Calculated properties

Compound	Space group	Method	Hole effective mass mh* harmonically averaged over directions [m0]	G_Hill [GPa]	E_VRH [GPa]	VRH Poisson's ratio	Longitudinal wave speed cL in a polycrystal [km s⁻¹]
orthorhombic Ba₂MgBi₂	Cmc2₁	DFT-PBEsol	0.188	15.70	39.83	0.268	2.848